Calculated properties

At the r2SCAN meta-GGA level, LuRbCs2F6 (No. 225) shows a conduction-band effective mass of 0.48 m0.